[PET-OMat-S (machine-learned potential)] BaCd₄La (F4̄3m, no. 216): aggregate compressional wave velocity VP = 2.719 km/s, isotropic aggregate VS = 1.326 km/s, elastic-constant Debye temperature TD = 144.9 K
[DFT-HSE06] MgZn2CdS2Se2 (Pm): aggregate compressional wave velocity VP = 4.617 km/s, isotropic aggregate VS = 2.338 km/s, elastic-constant Debye temperature TD = 272.0 K